Simulation summary

1. tetragonal Fr2HgF2Cl2 [I4/mmm]: r2SCAN unit-cell volume (Z = 2) 407.0 Å³, volume per atom 29.07 Å³
2. OsPt2Sb2As2Te2 [P21]: r2SCAN+rVV10 unit cell volume (Z = 4) 753.5 Å³
3. Mg2In5Bi [Pbam]: r2SCAN cell volume V (Z = 2) 407.0 Å³
4. orthorhombic HfWO5 [Amm2]: LDA unit cell volume (Z = 2) 192.7 Å³, volume per atom 13.76 Å³
5. tetragonal Pt2SeI2 [I-4m2]: r2SCAN+rVV10 unit cell volume (10 atoms) 278.9 Å³
6. MnFe8 [I4/mmm]: MACE-MPA-0 (machine-learned potential) volume of the unit cell (Z = 2) 210.9 Å³, volume per atom 11.72 Å³
7. orthorhombic VWIr2 [Imma]: BEEF-vdW cell volume (16 atoms) 235.4 Å³, volume per atom 14.71 Å³
8. monoclinic K6FeCrS6 [Cm]: r2SCAN unit cell volume 793.0 Å³, number of formula units Z 2
9. tetragonal Zr5GaCd2 [I4/mcm]: PBEsol volume of the conventional unit cell (32 atoms) 659.0 Å³, volume per atom 20.60 Å³
10. orthorhombic PtPdSi2 [Pmn2_1]: PBE cell volume V 122.1 Å³, number of formula units Z 2
11. CoFe5O8 [C2/m]: r2SCAN+U volume of the unit cell 298.5 Å³, number of atoms in the cell 28, volume per atom 10.66 Å³
12. Ca2Pd2CuGe3 [Pm]: r2SCAN unit-cell volume 154.3 Å³, number of atoms in the cell 8
13. tetragonal Zn2OSe [P4/nmm]: SevenNet-l3i5 (machine-learned potential) conventional cell volume 123.0 Å³, number of atoms in the cell 8
14. triclinic AuCAs [P-1]: r2SCAN+rVV10 cell volume (72 atoms) 1186 Å³
15. VPt3 [Pm-3m]: r2SCAN cell volume V (Z = 1) 59.28 Å³
16. trigonal Si3CGe2 [P3m1]: PET-OMat-S (machine-learned potential) volume of the conventional unit cell 106.4 Å³, number of atoms in the cell 6
17. orthorhombic Ag5In3Sb4 [Pmm2]: PBEsol unit-cell volume (Z = 1) 272.7 Å³, volume per atom 22.73 Å³
18. Mg2HfBiO6 [R3]: r2SCAN volume of the unit cell (hexagonal axes) 357.7 Å³, number of formula units Z 3, volume per atom 11.92 Å³
19. tetragonal Ir2Ni2GeSi [P4mm]: r2SCAN-L volume of the conventional unit cell 77.66 Å³, number of formula units Z 1
20. orthorhombic Al4ZrGeSe10 [Amm2]: PBEsol unit cell volume (Z = 2) 774.3 Å³
21. trigonal In3NPAs [P3m1]: PBEsol volume of the conventional unit cell 136.2 Å³, number of atoms in the cell 6
22. rhombohedral Y8Te3 [R-3m]: SevenNet-0 (machine-learned potential) cell volume (hexagonal axes, 33 atoms) 1055 Å³
23. trigonal CSi5 [P-3m1]: GFN1-xTB (tight binding) unit cell volume (12 atoms) 219.3 Å³, volume per atom 18.27 Å³
24. monoclinic PbMgAsO4F [C2/c]: PBEsol volume of the unit cell (Z = 4) 424.7 Å³